lead aluminate (PbAl$_{2}$O$_{4}$) [Ama2] was studied in r²SCAN, where its density equals 5.42 g/cm³, its energy above competing phases equals 5 meV/atom and its cohesive energy equals 5.77 eV/atom. In experiments on PbAl2O4 (P21), the density is 5640 kg/m³.
the scandium selenide Sc$_{5}$Se$_{6}$ [C2/m] was studied in r²SCAN, where its volume equals 22 Å³ per atom.
Within anisotropic Eliashberg theory in r2SCAN, Ti$_{3}$ON$_{3}$ [I$\bar{4}$3m] is found to have a superconducting temperature by anisotropic Eliashberg theory in r2SCAN, with any correction for spin-orbit coupling of 3.4 K.
the barium calcium arsenide BaCa$_{8}$As$_{6}$ [R$\bar{3}$] was studied in MN12-SX, where its calculated band gap equals 2.1 eV.
A Bi vacancy defect in BWO (Bi$_{2}$WO$_{6}$) [Aea2] (in the growth that favours it most) was studied in r2SCAN with HSE06 band edges (remark: By its imaginary polar vibration the perfect crystal would distort at 0 K, and these numbers are for the undistorted form), where its formation energy with Fermi level at valence band top (charge +3) equals 2.22 eV, its formation energy with Fermi level at valence band top (charge +2) equals 2.27 eV, its formation energy with Fermi level at valence band top (charge +1) equals 3.40 eV and its formation energy with Fermi level at valence band top (charge -3) equals 8.09 eV.
the Sr-Pd-Pt-Bi compound Sr$_{2}$PdPtBi$_{4}$ [Amm2] was studied in r2SCAN+rVV10, where its width of hyperbolic range equals 0.00 eV and its mean interband ε2 from 800 to 2500 nm equals 31.
Within r²SCAN, strontium hexaaluminate (SrAl$_{12}$O$_{19}$) is found to have a field gradient Vzz (Sr) of -1.99 ×10²¹ V/m², a field gradient's asymmetry (Sr) of 0.00, a quadrupole coupling size (Sr) of 14.7 MHz and a highest NQR line (Sr) of 2.45 MHz.
Within r2SCAN+rVV10, the indium tantalum fluoride In$_{2}$TaF$_{8}$ [P$\bar{1}$] is found to have a states at Fermi level with spin-orbit coupling of 0.15 per eV per atom.